DFT results

crystal	space group	method	result
cubic AuInCr₄S₈	F-43m	r2SCAN	average vibrational frequency of the gold atoms 54 cm-1; average vibrational frequency of the indium atoms 131 cm-1; average vibrational frequency of the chromium atoms 234 cm-1; average vibrational frequency of the sulfur atoms 274 cm-1
cubic LiTiPtAl	F-43m	HSE06	calculated Eg (direct) 2.14 eV; calculated Eg (with SOC) 1.63 eV